Q: What does r2SCAN give for the Zr5Pd9P7(010) surface (#38) (outermost layer Zr, subsurface P)?
A: The vacuum work function is 3.42 eV.

Q: What does r2SCAN give for the Mn4Cu(107) surface (#139)?
A: The vacuum work function is 4.13 eV.

Q: What does r2SCAN give for the (111) surface of Sr2Rh4PtB4 (Fmmm) (ending in Rh over Sr)?
A: The vacuum work function is 3.38 eV.

Q: What does r2SCAN give for the Nb2Mo(001) surface (#139) (19.4 Å thick film)?
A: The vacuum work function is 3.79 eV.